First-principles data

At the PBEsol+DMFT level, trigonal Ta2VSiC4 (P3m1) (lattice parameters set to Ta2NbSiC4 values) shows an electronic heat capacity coefficient γ of 13.072 mJ/(mol K²).
At the PBEsol+DMFT level, tetragonal SrZrRh2 (P4/mmm) shows an electronic heat capacity coefficient γ of 3.648 mJ/(mol K²).
At the PBEsol+DMFT level, monoclinic ordered MnP0.25As0.75 (Pm) (uniaxially strained by +2.4% along [001]) shows an electronic heat capacity coefficient γ of 18.704 mJ/(mol K²).
According to PBEsol+DMFT, trigonal Hf2SnV2S10 (P-3m1) (lattice parameters set to Hf2SnV2Se10 values) has an electronic heat capacity coefficient γ of 117.15 mJ/(mol K²).
According to PBEsol+DMFT, tetragonal LaRhP (I4_1md) (uniaxially strained by -1.6% along [110]) has an electronic heat capacity coefficient γ of 3.801 mJ/(mol K²).
At the PBEsol+DMFT level, Mo shows an electronic heat capacity coefficient γ of 1.529 mJ/(mol K²). Experimentally, Mo (Im-3m) has a Sommerfeld coefficient of 1.83 mJ/(mol K²) (natural isotopic composition).
At the PBEsol+DMFT level, tetragonal NbCrN (P4/nmm) shows an electronic heat capacity coefficient γ of 2.997 mJ/(mol K²).
At the PBEsol+DMFT level, the (100) surface plane of AuCd-type NbPt (4.6 Å thick film) shows an electronic heat capacity coefficient γ of 7.858 mJ/(mol K²).
At the PBEsol+DMFT level, cubic Co4Al5Si3 (P-43m) shows an electronic heat capacity coefficient γ of 22.91 mJ/(mol K²).
According to PBEsol+DMFT, NbTi2O6 (P312) has an electronic heat capacity coefficient γ of 28.197 mJ/(mol K²).
At the PBEsol+DMFT level, tetragonal VNi5P (P4/mmm) shows an electronic heat capacity coefficient γ of 41.587 mJ/(mol K²).
According to PBEsol+DMFT, LaTiO3 (Imma) (on the lattice of LaGaO3) has an electronic heat capacity coefficient γ of 8.195 mJ/(mol K²).
According to PBEsol+DMFT, tetragonal Zr6OsNi (I4/mmm) has an electronic heat capacity coefficient γ of 21.648 mJ/(mol K²).
At the PBEsol+DMFT level, orthorhombic Hf4Ni4BiSb3 (Fmm2) shows an electronic heat capacity coefficient γ of 16.87 mJ/(mol K²).
At the PBEsol+DMFT level, cubic TiTaWGa (F-43m) shows an electronic heat capacity coefficient γ of 1.096 mJ/(mol K²).
At the PBEsol+DMFT level, cubic Cr3IrN (Pm-3m) shows an electronic heat capacity coefficient γ of 26.450 mJ/(mol K²).
At the PBEsol+DMFT level, tetragonal Ru4Cu (I4/m) (applied [100]–[001] shear of +5.4%) shows an electronic heat capacity coefficient γ of 18.050 mJ/(mol K²).
According to PBEsol+DMFT, monoclinic MoVS4 (P2/m) has an electronic heat capacity coefficient γ of 13.140 mJ/(mol K²).
At the PBEsol+DMFT level, IrCo3Ni (Imm2) shows an electronic heat capacity coefficient γ of 52.70 mJ/(mol K²).
At the PBEsol+DMFT level, monoclinic Ti9Al4Ga2 (Cm) shows an electronic heat capacity coefficient γ of 49.55 mJ/(mol K²).
At the PBEsol+DMFT level, BaMnGa2Ge (P4/mmm) (+2.4% biaxial strain in the (100) plane) shows an electronic heat capacity coefficient γ of 8.610 mJ/(mol K²).
At the PBEsol+DMFT level, orthorhombic W2NbVTe8 (Imm2) shows an electronic heat capacity coefficient γ of 39.95 mJ/(mol K²).
According to PBEsol+DMFT, tetragonal Ti3MnPd4 (P4/mmm) ((001)-plane biaxial strain: -1.6%) has an electronic heat capacity coefficient γ of 13.296 mJ/(mol K²).
At the PBEsol+DMFT level, tetragonal LaFe2CoC (P4/mmm) shows an electronic heat capacity coefficient γ of 102.55 mJ/(mol K²).
According to PBEsol+DMFT, tetragonal Pt3PdNi4 (P4mm) has an electronic heat capacity coefficient γ of 62.280 mJ/(mol K²).
According to PBEsol+DMFT, B2 VRu (Pm-3m) has an electronic heat capacity coefficient γ of 9.470 mJ/(mol K²).
According to PBEsol+DMFT, monoclinic Zr2Ta2NbCo (C2/m) (uniaxially strained by -1% along [001]) has an electronic heat capacity coefficient γ of 9.990 mJ/(mol K²).
At the PBEsol+DMFT level, tetragonal YNi4Sb2 (P4_2/mnm) shows an electronic heat capacity coefficient γ of 17.017 mJ/(mol K²).
At the PBEsol+DMFT level, tetragonal HfPtNiSi2 (I-4m2) shows an electronic heat capacity coefficient γ of 8.120 mJ/(mol K²).
At the PBEsol+DMFT level, VSn2PtSe8 (P3m1) (+0.8% uniaxial strain along [0001]) shows an electronic heat capacity coefficient γ of 60.68 mJ/(mol K²).
At the PBEsol+DMFT level, the (11-20) surface plane of rhombohedral Ru2CoNi (R-3m) (3.9 Å thick film) shows an electronic heat capacity coefficient γ of 42.00 mJ/(mol K²).
At the PBEsol+DMFT level, trigonal NiCu4In3 (P3m1) shows an electronic heat capacity coefficient γ of 13.232 mJ/(mol K²).